Simulation summary

- SrNi4O7 (space group C2/c): PBE+U net magnetic moment 0.00 μB per formula unit
- InGe (space group P-3m1): DFT-r2SCAN net magnetic moment 0.00 μB per formula unit
- Zr2FeNi (space group Amm2): DFT-r2SCAN net magnetic moment 1.09 μB per formula unit
- BiRuF6 (space group R-3): DFT-PBEsol (remark: other calculations of this phase find no net moment) net magnetic moment 1.00 μB per formula unit
- Y3Zr7Pt6 (space group P-62m): DFT-r2SCAN net magnetic moment 0.00 μB per formula unit
- Y2Ir3Ge5 (space group P4mm): DFT-r2SCAN net magnetic moment 0.00 μB per formula unit
- NaCrCl3 (space group Cc): r2SCAN+U net magnetic moment 4.0 μB per formula unit
- KTl4AgS3 (space group Cm): r2SCAN+rVV10 net magnetic moment 0.00 μB per formula unit
- K3CuSb2 (space group P21/c): DFT-r2SCAN net magnetic moment 0.00 μB per formula unit
- MoSnO4 (space group Pmn21): rSCAN net magnetic moment 2.00 μB per formula unit
- Ti2WAl (space group Fm-3m): DFT-r2SCAN net magnetic moment 0.00 μB per formula unit
- zinc gallium sulfide (ZnGa2S4) (space group P-42m): DFT-r2SCAN net magnetic moment 0.00 μB per formula unit
- cubic cadmium(II) selenide (space group F-43m): HSE06+D3 net magnetic moment 0.00 μB per formula unit
- LaNiSb (space group P63/mmc): DFT-r2SCAN net magnetic moment 0.00 μB per formula unit
- wurtz-kesterite Li2ZnSnS4: r2SCAN+rVV10 net magnetic moment 0.00 μB per formula unit
- Ca2V3O8 (space group C2/m): DFT-r2SCAN net magnetic moment 3.00 μB per formula unit
- NaCl-type tin antimonide: r2SCAN+rVV10 net magnetic moment 0.00 μB per formula unit
- CsRbOsCl4Br2 (space group I-4m2): HSEsol (remark: another spin order may be lower) net magnetic moment 2.00 μB per formula unit
- CeTiV2O6 (space group P1): r2SCAN+U net magnetic moment 0.00 μB per formula unit
- Ba2NbMoO6 (space group R-3m): DFT-HSE06 net magnetic moment 0.00 μB per formula unit
- Co3Bi2S2 (space group C2/m): r2SCAN+rVV10 net magnetic moment 0.00 μB per formula unit
- PbGe10Te6 (space group R-3m): r2SCAN+rVV10 net magnetic moment 0.00 μB per formula unit
- SrC4H4O6·H2O (space group P21): r2SCAN+rVV10 net magnetic moment 0.00 μB per formula unit
- Tl2Ca2O5 (space group Cmc21): DFT-HSE06 net magnetic moment 0.00 μB per formula unit
- beta-NiMn: PBEsol+SOC net magnetic moment 4.28 μB per formula unit
- SrPbIn2Ge8N14 (space group P3): DFT-r2SCAN net magnetic moment 0.00 μB per formula unit
- Ni4CuZn (space group Cmmm): DFT-r2SCAN net magnetic moment 0.00 μB per formula unit
- K3NaCu4Se4 (space group Pmm2): optB86b-vdW net magnetic moment 0.00 μB per formula unit
- MgSnP2 (space group Cmmm): r2SCANh net magnetic moment 0.00 μB per formula unit
- NaW2P3 (space group P63/mmc): DFT-PBE net magnetic moment 0.00 μB per formula unit
- Na3Li3Zn2NiO6 (space group P31m): DFT-r2SCAN (remark: another spin order may be lower) net magnetic moment 2.00 μB per formula unit
- MnFePtNi (space group Imm2): DFT-r2SCAN (remark: doubtful: it relaxed to a cell whose proportions differ from the given one's by over 8%) net magnetic moment 0.00 μB per formula unit